Calculated properties

According to a learned potential, quasi-harmonic to first order, at constant pressure, on a structure that the potential relaxed and DFT didn't, Lu2Ni3Zn14 (R-3m) has a heat capacity at constant pressure at 300 K by a learned potential of 466 J/(mol K).

According to a learned potential, harmonic, on a structure that the potential relaxed and DFT didn't, LiPdH (P-6m2, no. 187) (element: Pd) has a ratio of the lowest phonon gap's upper edge to its lower (1 if there is no gap) by a learned potential of 1.19, a zero-point energy by a learned potential of 91.6 meV per atom, a vibrational entropy at 298 K by a learned potential of 66.9 J/(mol K), a mean frequency of Pd's vibrations by a learned potential of 107 cm⁻¹ and a root-mean-square displacement of Pd along one axis at 298 K by a learned potential of 0.116 Å.

According to a learned potential, harmonic, at constant volume, on a structure that the potential relaxed and DFT didn't, CaPrCu2 (Fm-3m, no. 225) has a harmonic heat capacity at 298 K by a learned potential of 97.2 J/(mol K).

According to r2SCAN, harmonic, perovskite TmRhO3 has a ratio of the lowest phonon gap's upper edge to its lower (1 if there is no gap) by r2SCAN of 1, a zero-point energy by r2SCAN of 65.2 meV per atom and a vibrational entropy at 298 K by r2SCAN of 102.0 J/(mol K).